Computed values

We ran PBEsol on YCo2Si2 (space group I4/mmm, No. 139) and found that its magnetic moment is 0.00 μB per atom. We ran r2SCAN on Ti3SiC2 MAX phase and found that its magnetic moment is 0.00 μB per atom. We ran r2SCAN on Sc4C2As (space group R-3m, No. 166) (remark: the magnetic order is undecided) and found that its magnetic moment is 0.08 μB per atom. We ran r2SCAN on CrCo7 (space group P4/mmm) (-3% biaxial strain in the (001) plane) and found that its magnetic moment is 1.84 μB per atom. We ran r2SCAN on Ba2LaTi3H3O6 (space group P4/mmm) and found that its magnetic moment is 0.00 μB per atom. We ran r2SCAN on Fe4RuIrAl6 (space group I4/mmm) and found that its magnetic moment is 0.55 μB per atom. When V7Al45 (space group C2/m, No. 12) is calculated with r2SCAN, the magnetic moment is 0.00 μB per atom. We ran r2SCAN+rVV10 on C19H13CoNO5 (space group C2/c, No. 15) and found that its magnetic moment is 0.00 μB per atom. We ran r2SCAN+rVV10 on La5CuBi3 (space group P63/mcm, No. 193) and found that its magnetic moment is 0.28 μB per atom. We ran r2SCAN on Li11Ni13O32 (space group R32, No. 155) and found that its magnetic moment is 0.02 μB per atom. We ran AM05 on RuTiAl (space group I4mm, No. 107) and found that its magnetic moment is 0.20 μB per atom. When Y7Rh3 (space group P63mc, No. 186) is calculated with r2SCAN, the magnetic moment is 0.03 μB per atom. We ran PBEsol+SOC on MgMnSe2 (space group P-4m2, No. 115) (at 6 GPa) and found that its magnetic moment is 1.25 μB per atom. When GaNb4Se8 (space group R3m, No. 160) is calculated with r2SCAN (remark: the magnetic order is undecided), the magnetic moment is 0.08 μB per atom. When Mo5NiSi2 (space group P-4m2, No. 115) is calculated with r2SCAN, the magnetic moment is 0.00 μB per atom. When La8CoIrAu2 (space group P2/m, No. 10) is calculated with r2SCAN, the magnetic moment is 0.00 μB per atom. When Sc2Ni3Ga5 (space group Cmc21, No. 36) is calculated with r2SCAN, the magnetic moment is 0.00 μB per atom. When bandylite (Cu[B(OH)4]Cl) is calculated with r2SCAN+U, the magnetic moment is 0.00 μB per atom. When RuO2F2 (space group P41212) is calculated with r2SCAN, the magnetic moment is 0.00 μB per atom. When Ca2CuO3 (space group Immm) is calculated with RPBE (remark: in its own antiferromagnetic order), the magnetic moment is 0.00 μB per atom. When PuS (space group R-3m, No. 166) is calculated with r2SCAN, the magnetic moment is 0.00 μB per atom. When Ca2BiF (space group P21/c) is calculated with r2SCAN, the magnetic moment is 0.00 μB per atom. When CoCr2Te4 (space group C2/m, No. 12) is calculated with r2SCAN, the magnetic moment is 1.06 μB per atom. We ran r2SCAN on YSi (space group Pnma, No. 62) and found that its magnetic moment is 0.00 μB per atom.